compound	symmetry	method	unit cell volume (Z = 2) [Å³]
Cd5ZnTe2S2Se2	Cm	DFT-r2SCAN	683.5